Computed values

When wolframite-type MnMoO4 in P2/c is calculated with r2SCAN+U, the ΔG_OH* is 1.21 eV, the O₂ evolution overvoltage is 0.94 V and the reaction Gibbs energy ΔG of the OH-to-O step is 2.17 eV.